At the DFT (r2SCAN) level, V2CrCo3Ga2 in Pn-3m shows a bare Drude plasma energy of 2.18 eV, a lowest plasmon frequency of 17.10 eV, a percentage of solar radiation absorbed by an opaque slab of 44 %, a luminous transmittance T_lum for a 10 nm thin film of 9 % and an average interband ε₂ between 800 and 2500 nm of 22.
According to r2SCAN+U, Gd5V2O12 in C2 has a maximum phonon frequency of 782 1/cm, a highest Γ-point LO phonon wavenumber of 762 1/cm, an average phonon frequency ⟨ω⟩ of 334 1/cm, a first-moment Debye temperature of 641 K, a widest gap in the phonon density of states of 0 1/cm and a zero-point energy of 62.2 meV/atom.